r2SCAN+rVV10 with HSE06 band edges run on ordered Mg0.2Cd0.8Te (space group I-4m2), F substituting for Te, Wyckoff position 4f (0, 0.5, 0.05), growth conditions most favorable for the defect finished: defect formation energy E^f for a mid-gap Fermi level = 1.56 eV
r2SCAN+rVV10 run on C11H13ClN2O2 (space group P2_1) finished: electron effective mass along [100] = 1.1 mₑ, me* along b = 1.7 mₑ
r2SCAN+rVV10 run on C6H11NO3 (space group P2_1) finished: H–O nearest-neighbor distance = 0.99 Å, H–N nearest-neighbor distance = 1.06 Å, C–H nearest-neighbor distance = 1.09 Å, C–O nearest-neighbor distance = 1.25 Å
r²SCAN run on Ga2AsPS6Se2 (space group P1) finished: V/N = 24.6 Å³/atom
HSE06 with spin–orbit coupling run on Pb2WO5 (space group C2/m), hole transport finished: Seebeck coefficient α for a doping density of 1e+18/cm³ at 600 K = 689 μV K⁻¹, Seebeck coefficient α for a doping density of 1e+19/cm³ at 600 K = 490 μV K⁻¹, Seebeck coefficient α for a doping density of 1e+20/cm³ at 600 K = 292 μV K⁻¹, Seebeck coefficient α for a doping density of 1e+21/cm³ at 600 K = 95 μV K⁻¹
r²SCAN run on ordered Cu3Ga0.25Al0.75 (space group P4/mmm) finished: optical absorption per unit volume of a small spherical particle in water between 400 and 700 nm = 24 μm²/μm³, optical absorption per unit volume of a small spherical particle in water between 700 and 1350 nm = 0.94 μm²/μm³
r²SCAN run on Nb2Rh3Pt3 (space group Pmmm) finished: average Bader volume of Nb = 11.8 Å³, average Bader volume of Rh = 15.0 Å³, average Bader volume of Pt = 17.2 Å³
r²SCAN run on MnPdCu2 (space group Pmmn) finished: net magnetization = 1.10 μB per atom
HSE06 run on RaCe2S3 (space group P-3m1) finished: calculated band-gap energy = 0.00 eV
r2SCAN+rVV10 with HSE06 band edges run on tetragonal Mn2Au(001) deposited on orthorhombic Ag3PS4(110) (remark: this method failed a lab check: a barrier's change between two metals on one substrate) finished: n-type Schottky barrier height = 0.857 eV, p-type Schottky barrier height = 1.44 eV
r²SCAN run on TaW2 (space group Fmmm) finished: ρ = 18.44 g/cm^3, formation energy ΔEcp relative to the most competing phases = 51 meV/atom, cohesive energy per atom = 8.03 eV per atom, electronic density of states at the Fermi level N(EF) = 0.41 per eV per atom
r2SCAN+U+rVV10 shifted to the HSE06 gap run on RbMgMnCl6 (space group C2) finished: calculated absorption onset energy minus bandgap = 0.05 eV, lowest photon energy with direct absorption coefficient α_dir ≥ 10 μm⁻¹ = 2.64 eV, coefficient of direct absorption for 589 nm light = 0.60 per μm, ideal solar conversion efficiency of a 0.5 micron thick PV cell without phonon-assisted absorption = 13.9 %